Compound, Space group, Method, Formation energy per atom [eV/atom], observed
Co2EuCeGe2C, Cm, r2SCAN, -0.51, -
antifluorite Be2C, -, OFR2, -0.23, formation enthalpy = -117.2 kJ/mol (298 K)
Ir2KF11, I4/mcm, r2SCAN, -1.90, -
InMg2AgO4, I-42m, PBEsol, -1.73, -